1. Ca3ScGaSi3O12 (space group Ia-3): r²SCAN+U unit-cell volume 1776 Å³, number of atoms in the cell 160, volume per atom 11.10 Å³
2. Cs3KAu2Br2 (space group P4/mmm, no. 123): r²SCAN+rVV10 unit-cell volume 286.1 Å³, number of formula units Z 1
3. Sn4S7Se (space group Cm, no. 8): SevenNet-l3i5+D3(BJ) (machine-learned potential) unit-cell volume 553.8 Å³, number of atoms in the cell 24, volume per atom 23.07 Å³
4. MgAl (space group Pm-3m): DFT (r2SCAN) unit-cell volume 37.68 Å³, number of atoms in the cell 2
5. LaIrP (space group P63/mmc): DFT (r2SCAN) unit-cell volume 125.0 Å³, number of atoms in the cell 6
6. W3AlC2 (space group P63/mmc): DFT (PBE) unit-cell volume (Z = 2) 151.4 Å³
7. AgPb (space group P4/mmm, no. 123): DFT (PBEsol) unit-cell volume (Z = 1) 45.73 Å³, volume per atom 22.87 Å³
8. Na3Si17 (space group Fd-3m, no. 227): revPBE+D3 unit-cell volume (Z = 8) 3086 Å³
9. HfTi2N2 (space group Immm, no. 71): DFT (LDA) unit-cell volume (Z = 2) 118.2 Å³, volume per atom 11.82 Å³
10. hexagonal tantalum disilicide: MS2 unit-cell volume (9 atoms) 128.6 Å³
11. Mn2BeSi3 (space group P4mm, no. 99): DFT (r2SCAN) unit-cell volume 63.18 Å³, number of atoms in the cell 6
12. VMoP2 (space group P-3m1): MACE-MPA-0 (machine-learned potential) unit-cell volume (4 atoms) 54.81 Å³, volume per atom 13.70 Å³
13. SrMnNpO5 (space group P-1, no. 2): r²SCAN+U unit-cell volume (Z = 2) 243.2 Å³
14. InGa2AlP2N2 (space group P2, no. 3): PET-MAD-S 1.6 (machine-learned potential) unit-cell volume (8 atoms) 131.2 Å³
15. Bi2Sb2Se3Te3 (space group C2/m): DFT (PBEsol) unit-cell volume 602.9 Å³, number of atoms in the cell 20
16. Fe2PtNi (space group P2/m, no. 10): DFT (PBEsol) unit-cell volume 48.81 Å³, number of formula units Z 1